DFT results

compound; symmetry; method; refractive index (RI); birefringence
InGaSe3; Cc; r²SCAN, of the electrons alone, at long wavelengths; 2.603; 0.110
LiCaF3; Pm-3m; r²SCAN, of the electrons alone, at long wavelengths; 1.525; 0.000
Ruddlesden-Popper SrLa2Al2O7; I4/mmm; r²SCAN, of the electrons alone, at long wavelengths; 2.015; 0.000
ZnHfF6; P312; r²SCAN, of the electrons alone, at long wavelengths; 1.518; 0.028